Crystal; Symmetry; Theory; Result
perovskite gadolinium scandate; -; BLYP; "volume of the unit cell (Z = 4) 262.4 Å³; volume per atom 13.12 Å³"
K3F2Cl; P-3m1, No. 164; HSE06; cell volume (6 atoms) 138.8 Å³